Computed values

r2SCAN predicts that VNaO3 [R-3, rhombohedral] has a volume of the unit cell (hexagonal axes) of 339.6 Å³ and a number of atoms in the cell of 30.